Formula & Space group & Case & Method & Remark & Result & experimental value \\
\hline
CsPuSnF6 & P1, No. 1 & - & DFT (r2SCAN) & - & atomic volume 20.2 Å³/atom & - \\
W-phase YMgZn2 & - & - & DFT (r2SCAN) & metallic, and in good metals electrons carry most of the heat & electronic thermal conductivity from the Wiedemann–Franz law at 300 K 64 W/m·K; K/μ 1.55; compressional wave velocity 4.86 km/s; shear wave velocity 2.86 km/s; mean sound velocity vm 3.17 km/s; θ_Debye 350 K; minimum lattice thermal conductivity κ_min 0.81 W/m·K & - \\
Ni3Ir2Pt2 & C2/m, No. 12 & - & DFT (r2SCAN) & - & elastic constant C11 436 GPa; elastic constant C12 205 GPa; elastic constant C13 155 GPa; elastic constant C22 372 GPa; elastic constant C23 198 GPa; elastic constant C33 391 GPa & - \\
La2CuPtO6 & C2/m, No. 12 & - & DFT (r2SCAN) & - & valence-band hole effective mass at an angle of 14° to a 3.1 mₑ; hole mass 14° off the ab-plane normal 6.3 mₑ; effective mass of holes in the b direction 7.0 mₑ & - \\
Cu3SnP7 & P21/m, No. 11 & - & DFT (r2SCAN) & - & effective mass of holes in the b direction 0.31 mₑ; effective mass of holes at an angle of 3° to [10−1] 0.91 mₑ; effective mass of holes at an angle of 4° to [101] 1.0 mₑ & - \\
Ti4Mn3Pd & P4/mmm, No. 123 & uniaxially strained by -0.8% along [110] & SevenNet-l3i5 (machine-learned potential) & - & atomic volume 13.9 Å³/atom & - \\
ordered RhCd0.5Zn1.5 & Cmmm, No. 65 & - & hybrid DFT (HSE06) & - & atomic volume 14.6 Å³/atom & - \\
Bi14O16(SeO4)5 & C2, No. 5 & interstitial oxygen, host decomposition products as atomic reservoirs & r²SCAN with HSE06 band edges & further charges may be stable & defect formation energy ΔHD,q (q = +1, EF = EV) 0.15 eV; defect formation energy ΔHD,q (q = 0, EF = EV) 1.12 eV; defect formation energy ΔHD,q (q = -1, EF = EV) 2.84 eV; defect formation energy ΔHD,q (q = -2, EF = EV) 4.17 eV & - \\
C6H5Cu2N5 & P21/c, No. 14 & copper vacancy, reduced coordinates (0.02, 0.07, 0.09), position 4e & hybrid DFT (HSE06) & - & (+/0) charge transition level above the VBM 0.26 eV; (+/0) charge transition level below the CBM 2.75 eV; (0/-) charge transition level above the VBM 0.90 eV; (0/-) charge transition level below the CBM 2.10 eV & - \\
FeBrO2 & P2/c, No. 13 & - & r²SCAN+U & - & principal component of the electric field gradient at the iron site 6.36 ×10²¹ V/m²; (Vxx − Vyy)/Vzz at the Fe site 0.01; principal component of the electric field gradient at the bromine site 135 ×10²¹ V/m²; (Vxx − Vyy)/Vzz at the Br site 0.07; absolute value of eQV_zz/h at the bromine nucleus 1005 MHz; highest-frequency Br NQR line 503 MHz & - \\
Ca3Zn2Sn3 & Cmcm, No. 63 & - & DFT (r2SCAN) & - & DOS at the Fermi level 0.18 per eV per atom & - \\
In2AsP & P-4m2 & C on P's site, in the growth that favours it most & r²SCAN+rVV10 with HSE06 band edges & - & E_form (EF at midgap) 2.55 eV & - \\
ZrSe2 & Pca21, No. 29 & - & DFT (r2SCAN) & - & lattice parameter a 6.732 Å; unit-cell edge length b 6.424 Å; cell parameter along the c axis 6.483 Å; calculated density 5.903 g/cm³; average nearest-neighbor distance 2.656 Å; minimum atomic pair distance r_min 2.606 Å & ZrSe2 (hexagonal, P-3m1): density = 5.48 g/cm³ \\
CuPdO2 & Pmna, No. 53 & - & DFT (r2SCAN) & - & electron effective mass for density of states calculations 6.2 mₑ; electron effective density of states (Nc) at 300 K 3.9e+20 cm⁻³; energy separation to the next conduction band of the same spin 0.00 eV; valence-band hole effective mass 2.1 mₑ; hole DOS mass mdh 6.1 mₑ; Nv at 300 K 3.8e+20 cm⁻³ & - \\
TlNdP2S7 & P21/c, No. 14 & - & r²SCAN+rVV10 shifted to the HSE06 gap & - & n (λ = 589 nm, E nearly ⊥ bc) 2.49; index of refraction for b-polarized light (589 nm) 2.52; RI at 589 nm (3° from the c axis) 2.56 & - \\
Th2Fe2In & Cmmm & - & DFT (r2SCAN) & - & principal component of the electric field gradient at the indium site -10.1 ×10²¹ V/m²; (Vxx − Vyy)/Vzz at the In site 0.41; absolute value of eQV_zz/h at the indium nucleus 189 MHz; highest-frequency In NQR line 31.1 MHz & - \\